Computed values

Formula & Theory & Remark & Result \\
\hline
film of orthorhombic TiGe₂(010) on rhombohedral Sb(0001) & r2SCAN+rVV10 & - & work per unit area to separate the interface into two free surfaces 0.88 J/m2; minimum interfacial distance 2.78 Å; contact potential difference Φ(TiGe₂) − Φ(Sb) 0.40 eV \\
P63/mmc Zr2InN(0001) on Im-3m Ra(110) & r2SCAN+rVV10 & - & work per unit area to separate the interface into two free surfaces 1.55 J/m2; minimum interfacial distance 3.36 Å; contact potential difference Φ(Zr₂InN) − Φ(Ra) 2.25 eV \\
film of tetragonal Sn(100) on β-Ta₂N(11-2-1) & r2SCAN+rVV10 & - & work per unit area to separate the interface into two free surfaces 2.38 J/m2; minimum interfacial distance 2.77 Å; contact potential difference Φ(Sn) − Φ(Ta₂N) -0.27 eV \\
film of hexagonal NiSb(10-11) on cubic NaCl(100), coincidence cell 2 & r2SCAN+rVV10 & this method failed a lab check: work of separation & work per unit area to separate the interface into two free surfaces 0.550 J/m2 \\
film of trigonal Sb₂Te(0001) on face-centered cubic Au(111) & r2SCAN+rVV10 & - & work per unit area to separate the interface into two free surfaces 1.08 J/m2; minimum interfacial distance 2.67 Å; contact potential difference Φ(Sb₂Te) − Φ(Au) -0.756 eV \\
I41/amd YPO4(100) on I41/amd HfSiO4(100) & r2SCAN+rVV10 & - & work per unit area to separate the interface into two free surfaces 2.21 J/m2; minimum interfacial distance 2.20 Å; interface dipole potential step ΔV -0.474 eV \\
film of cubic KMgF₃(100) on cubic AlP(110), coincidence cell 2 & r2SCAN+rVV10 & - & work per unit area to separate the interface into two free surfaces 0.665 J/m2; minimum interfacial distance 1.77 Å; interface dipole potential step ΔV -2.20 eV \\
film of hexagonal Re(0001) on hexagonal NbN(10-10), coincidence cell 2 & r2SCAN+rVV10 & - & work per unit area to separate the interface into two free surfaces 3.68 J/m2; minimum interfacial distance 2.03 Å; contact potential difference Φ(Re) − Φ(NbN) -0.778 eV \\
film of orthorhombic Li₂PdO₂(011) on hexagonal AlN(10-10) & r2SCAN+rVV10 & - & work per unit area to separate the interface into two free surfaces 2.25 J/m2; minimum interfacial distance 1.87 Å; interface dipole potential step ΔV -3.02 eV \\
film of hexagonal CaAgAs(10-10) on cubic GaSb(111)A & r2SCAN+rVV10 & - & work per unit area to separate the interface into two free surfaces 1.29 J/m2; minimum interfacial distance 2.44 Å; interface dipole potential step ΔV -0.642 eV \\
film of trigonal CdAs₂O₆(10-11) on cubic Rb₂O(110), coincidence cell 2 & r2SCAN+rVV10 & - & work per unit area to separate the interface into two free surfaces 1.39 J/m2; minimum interfacial distance 1.69 Å; interface dipole potential step ΔV 2.60 eV \\
film of orthorhombic BaPd(010) on chalcopyrite-type CuPN₂(101) & r2SCAN+rVV10 & this method failed a lab check: work of separation & work per unit area to separate the interface into two free surfaces 2.30 J/m2 \\